DFT results

[r²SCAN+rVV10] Th2AsON (P3m1, #156): cell volume (5 atoms) = 98.85 Å³
[GGA-PBEsol] HfGeO4 (C2221): cell volume V (24 atoms) = 602.8 Å³
[r²SCAN+rVV10] Tl2CuI3 (Pnnm, #58): cell volume (Z = 4) = 803.3 Å³
[GGA-PBEsol] Ag4CuGaAs (P4/mmm, #123): unit cell volume (Z = 1) = 118.5 Å³
[r²SCAN] Ti5Pt3 (P4/mmm, #123): conventional cell volume (8 atoms) = 127.2 Å³, volume per atom = 15.89 Å³
[r²SCAN] K2LaRuO6 (Fm-3m, #225): conventional cell volume = 611.6 Å³, number of formula units Z = 4, volume per atom = 15.29 Å³
[r²SCAN+rVV10] UH2Br2 (C2/m, #12): conventional cell volume = 179.5 Å³, number of atoms in the cell = 10, volume per atom = 17.95 Å³
[r²SCAN] TlP2ON3 (Ima2, #46): unit cell volume (28 atoms) = 374.9 Å³